{"compound": "SnGe₅Te₃", "space_group": "P3m1", "method": "r2SCAN+rVV10", "volume of the unit cell [Å³]": 227.0, "number of formula units Z": 1}